crystal & symmetry & theory & remark & result \\
\hline
hexagonal La-Fe-Zn compound LaFeZn$_4$ & P6$_3$/mmc & r²SCAN & - & magnetic moment per formula unit 0.00 μB \\
U3MnSb5 & P63/mcm & r²SCAN & - & total magnetic moment per formula unit 12.00 μB \\
hexagonal barium iron hydride BaFe$_2$H$_6$ & P6/mmm & r²SCAN & other calculations of this phase find no net moment & total magnetic moment 5.15 μB per formula unit \\
cubic Cr-In compound CrIn & Fd-3m & mBEEF & - & net magnetic moment per formula unit 0.00 μB \\
orthorhombic Co4 Ge2 Hf1 Sc2 Si2 & Immm & r²SCAN & - & net magnetic moment per formula unit 0.00 μB \\
monoclinic potassium europium palladium oxide KEuPdO$_3$ & C2/m & r²SCAN & - & net magnetic moment 6.0 μB per formula unit \\
monoclinic Co-Ni-Be compound CoNiBe$_3$ & P2/m & r²SCAN & - & total magnetic moment 0.00 μB/formula unit \\
rhombohedral Cs-Rb-Au-In compound Cs$_2$Rb$_6$AuIn$_{11}$ & R-3c & r²SCAN & - & magnetic moment 0.00 μB per formula unit \\
orthorhombic Zr-Fe-Al compound ZrFe$_6$Al$_6$ & Immm & PBE & - & magnetic moment 9.9 μB per formula unit \\
monoclinic copper mercury oxide CuHgO$_2$ & P2$_1$/c & r²SCAN+rVV10 & - & total spin moment 0.00 μB/formula unit \\
FeSi & F-43m & WC & another spin order may be lower & net magnetic moment 0.96 μB/formula unit \\
naphthalene (C$_{10}$H$_8$) & - & r²SCAN+rVV10 & - & net magnetic moment 0.00 μB per formula unit \\